Computed values

| Crystal | Symmetry | Method | Result |
|---|---|---|---|
| Y3Rh5B2 | P4/mbm | r²SCAN | electric field gradient (EFG) Vzz at boron nuclei 0.32 ×10²¹ V/m²; asymmetry parameter of the electric field gradient at B 0.66; modulus of the boron nuclear quadrupole coupling e²Qq/h 0.312 MHz; highest ν_NQR(B) 0.167 MHz |
| Ta2AgAl3 | P63/mmc | r²SCAN | electric field gradient (EFG) Vzz at aluminum nuclei -0.27 ×10²¹ V/m²; asymmetry parameter of the electric field gradient at Al 0.81; modulus of the aluminum nuclear quadrupole coupling e²Qq/h 0.968 MHz; highest ν_NQR(Al) 0.264 MHz |